DFT results

We ran r2SCAN on Mn2NiSr [R3m, no. 160] (remark: not the ground state) and found that its lowest q = 0 optical phonon frequency ν_opt (minus sign if imaginary) is 73.98 cm⁻¹.
When In8Bi4Se3S [C222] is calculated with HSE06 (remark: doubtful: the cell and its end members may not have kept one structure), the mixing energy relative to In2BiSe and In2BiS in the I41/amd structure is 1.487 meV/atom.
We ran r2SCAN on the (01-11) face of LaLi3As2 [P-3m1, no. 164] (outermost layer half a layer of Li, subsurface Li and As, from the bulk band edges) and found that its conduction band minimum below the vacuum level is 2.6 eV.
We ran r2SCAN+U on Ti3O8S [P1, no. 1] and found that its energy above the convex hull is 128 meV/atom and its calculated density is 3.26 g/cm^3.
When V on La's site in amorphous La2Si2O7 (mean over sites) is calculated with HSE06 (remark: this method missed its lab check; a learned potential made the glass), the vertical (Franck–Condon) 0 → +1 transition level above the VBM is 0.99 eV, the E_CBM − ε_vert(0→+1) is 4.84 eV, the vertical (Franck–Condon) -1 → 0 transition level above the VBM is 2.23 eV and the E_CBM − ε_vert(-1→0) is 3.60 eV.
We ran r2SCAN+rVV10 with HSE06 band edges on trigonal GeO2 (10-11) grown on RbH (110) and found that its E_v(GeO2) - E_v(RbH) is -2.52 eV and its E_c(GeO2) - E_c(RbH) is -0.99 eV.
We ran r2SCAN on Sn4Co [P4/mmm, no. 123] and found that its net magnetization is 0.0 Bohr magnetons per atom.
When B19 IrMo [Pmma, no. 51] is calculated with r2SCAN+DMFT at 600 K with a fixed double counting, paramagnetic, the gap in the paramagnetic DMFT spectral function is 0.0 eV, the m*/m_band (DMFT) is 1.07, the DMFT Sommerfeld coefficient per mole of formula units is 3.2 mJ/(mol K²), the DMFT local moment μ_loc (instantaneous) is 1.747 Bohr magnetons and the local magnetic moment at long times in dynamical mean-field theory is 0.09 Bohr magnetons. When IrMo (Pmma) is measured, the band gap is 0 eV (a metal, no gap).
When interstitial F in YOF [Pnma] (in the growth that favours it most) is calculated with r2SCAN with HSE06 band edges (remark: further charges may be stable), the formation energy at the VBM for charge state 0 is 2.27 eV and the formation energy at the VBM for charge state -1 is 3.44 eV.
We ran PBEsol on GaIn3TeS3 [Pm, no. 6] (+1.5% (001) biaxial strain, out-of-plane dimension fixed) and found that its lowest q = 0 optical phonon frequency ν_opt (minus sign if imaginary) is 39.89 cm⁻¹.
We ran r2SCAN on Rh2Ni5 [C2/c, no. 15] and found that its on-site magnetic moment m_Rh is 0.96 Bohr magnetons.
When an isolated Si solute atom in hexagonal close-packed rhenium is calculated with r2SCAN (remark: it replaces Re), the E_sol relative to the pure solute element is -0.09 eV, the ΔH_soln (at solute saturation) is 0.67 eV, the volume change is -1.7 Å³ per solute atom and the strongest solute–vacancy binding energy among neighboring sites is 0.30 eV.